Q: What does DFT-LDA give for the barium indium nitride Ba3InN (No. 221)?
A: The volume of the conventional unit cell is 160.7 Å³, the number of atoms in the cell is 5 and the volume per atom is 32.15 Å³.

Task: estimate the DFT-LDA result for ZnGa2SnN4 (Pmm2).
Answer: volume of the conventional unit cell 97.04 Å³ and number of atoms in the cell 8

Q: What does rigid-ion Morse (force field) give for GeSnO4 (P-421m)?
A: The volume of the conventional unit cell is 127.6 Å³, the number of formula units Z is 2 and the volume per atom is 10.63 Å³.

Q: What does r²SCAN give for the indium gallium copper oxide InGaCuO4 (No. 160)?
A: The volume of the conventional unit cell (hexagonal axes) is 242.3 Å³ and the number of formula units Z is 3.

Q: What does PET-OMat-S (machine-learned potential) give for the W-Pt compound WPt (No. 123)?
A: The volume of the conventional unit cell is 31.18 Å³ and the number of formula units Z is 1.

Task: estimate the r2SCAN+D3(BJ) result for the Pd-Ag-Zn compound PdAgZn2 (No. 225).
Answer: volume of the conventional unit cell (Z = 4) 229.6 Å³

Task: estimate the GGA-PBEsol result for the titanium vanadium molybdenum carbide Ti2VMo2C4 (No. 164).
Answer: volume of the conventional unit cell 93.24 Å³ and number of formula units Z 1

Task: estimate the DFT-LDA result for Ga4NPAs2 (No. 25).
Answer: volume of the conventional unit cell (Z = 1) 166.8 Å³